| Formula | Symmetry | Method | Result |
|---|---|---|---|
| Sr₃GeO | Pnma | the study of doping limits (r²SCAN, against HSE06's band edges) | p-type doping limit above the valence-band top -0.59 eV |
| PbZrO4 | P2/c | the study of doping limits (r²SCAN, against HSE06's band edges) | p-type doping limit above the valence-band top 0.98 eV; n-type doping limit below the conduction-band bottom -0.01 eV |
| KCuZrS₃ | P2₁/m | the study of doping limits (r²SCAN, against HSE06's band edges) | p-type doping limit above the valence-band top -0.66 eV; n-type doping limit below the conduction-band bottom -0.25 eV |